Sr$_{4}$As (#221) by r2SCAN+rVV10 → distance to the convex hull 115 meV/atom, cohesive energy E$_{c}$ 2.74 eV per atom, DOS at the Fermi level 0.60 per eV per atom, bare Sommerfeld coefficient 7.15 mJ/(mol K²), ρ 3.01 g/cc